First-principles data

In0.0625Ga0.9375As0.875P0.125/GaAs0.8125Sb0.1875 interface on GaAs(110) / HSE06 with spin–orbit coupling / conduction band discontinuity ΔE_c (positive if higher in GaAs0.8125Sb0.1875): 0.072 eV / valence band discontinuity ΔE_v (positive if higher in In0.0625Ga0.9375As0.875P0.125): -0.353 eV / calculated E_g(In0.0625Ga0.9375As0.875P0.125): 1.323 eV / calculated E_g(GaAs0.8125Sb0.1875): 1.042 eV